Calculated properties

Formula & Symmetry & Functional & Cohesive energy by diffusion Monte Carlo [eV per atom] & measured \\
\hline
coesite (SiO2) & C2/c, no. 15 & diffusion Monte Carlo on cohesion (with LDA's fixed nodes) & 6.50 & cohesive energy = 1853.9 kJ/mol (coesite, 298 K, enthalpy of atomisation from thermochemical data) \\
Si2N3H & Cmc21, no. 36 & diffusion Monte Carlo on cohesion (with LDA's fixed nodes) & 5.53 & - \\
Sr3SiO5 & I4/mcm, no. 140 & diffusion Monte Carlo on cohesion (with LDA's fixed nodes) & 5.88 & - \\